Computed values

crystal; space group; method; cell volume (8 atoms) [Å³]
SnGe6C; Pm; GFN1-xTB (tight binding); 174.6